Simulation summary

formula; space group; method; result
Sr2LaMoO6; P2_1/c, No. 14; r²SCAN+U; "distance to the convex hull 47 meV/atom; crystal density 5.64 g/cm³"
Rb2PdBr4Cl2; I4/mmm, No. 139; r²SCAN+rVV10; "distance to the convex hull 4 meV/atom; cohesive energy of the solid 2.89 eV per atom; crystal density 4.24 g/cm³"
Mn2Cm3Sb3O14; R-3m, No. 166; r²SCAN+U; "distance to the convex hull 0.0 meV/atom; crystal density 8.39 g/cm³; M_tot 7 μB per formula unit; DFT+SOC formation energy -2.496 eV per atom"
Zr2RuPdSb2; I-42d, No. 122; r2SCAN; "distance to the convex hull 0.0 meV/atom; cohesive energy of the solid 5.39 eV per atom; crystal density 8.29 g/cm³; DFT+SOC formation energy -0.912 eV per atom"
InGaF6; R-3, No. 148; r2SCAN; "distance to the convex hull 0.0 meV/atom; cohesive energy of the solid 4.17 eV per atom; crystal density 4.78 g/cm³"
TlHSO4; P2_1/m, No. 11; r2SCAN; "distance to the convex hull 12 meV/atom; cohesive energy of the solid 3.98 eV per atom; crystal density 5.00 g/cm³; DFT+SOC formation energy -1.277 eV per atom"
Li2CuIBr2; Cmc21; r²SCAN+rVV10; "distance to the convex hull 68 meV/atom; cohesive energy of the solid 3.12 eV per atom; crystal density 3.94 g/cm³; DFT+SOC formation energy -1.147 eV per atom"
EuZr4(PO4)6; R-3, No. 148; r2SCAN; "distance to the convex hull 0.0 meV/atom; cohesive energy of the solid 6.26 eV per atom; crystal density 3.49 g/cm³"
CsCo2PuBr8; R-3, No. 148; r²SCAN+U+rVV10; "distance to the convex hull 62 meV/atom; crystal density 4.82 g/cm³; DFT+SOC formation energy -1.278 eV per atom"
Cs3KAu2O; Immm, No. 71; r2SCAN; "distance to the convex hull 43 meV/atom; cohesive energy of the solid 2.47 eV per atom; crystal density 5.10 g/cm³; DFT+SOC formation energy -0.638 eV per atom"
Cs3AcV2O8; P-3m1, No. 164; r2SCAN; "distance to the convex hull 0.0 meV/atom; cohesive energy of the solid 5.46 eV per atom; crystal density 4.87 g/cm³; DFT+SOC formation energy -2.771 eV per atom"
YAlSe3; Pm, No. 6; r²SCAN+rVV10; "distance to the convex hull 65 meV/atom; cohesive energy of the solid 4.77 eV per atom; crystal density 4.18 g/cm³"
indium arsenate; Cmcm, No. 63; r2SCAN; "distance to the convex hull 0.0 meV/atom; cohesive energy of the solid 4.37 eV per atom; crystal density 5.36 g/cm³"
C12H10Br2N2; P2_1/c, No. 14; r²SCAN+rVV10; "distance to the convex hull 289 meV/atom; cohesive energy of the solid 4.95 eV per atom; crystal density 2.03 g/cm³"
BaMg3GeN4; Cm; r2SCAN; "distance to the convex hull 17 meV/atom; cohesive energy of the solid 4.16 eV per atom; crystal density 4.58 g/cm³"
BaGdCl5; C2/c; r²SCAN+rVV10; "distance to the convex hull 0.0 meV/atom; cohesive energy of the solid 4.72 eV per atom; crystal density 4.37 g/cm³"
C26H34N2O4; P-1; r²SCAN+rVV10; "distance to the convex hull 191 meV/atom; cohesive energy of the solid 4.71 eV per atom; crystal density 1.35 g/cm³"
TlCu5V3O13; P-1; r²SCAN+U; "distance to the convex hull 3 meV/atom; crystal density 5.47 g/cm³; DFT+SOC formation energy -1.560 eV per atom"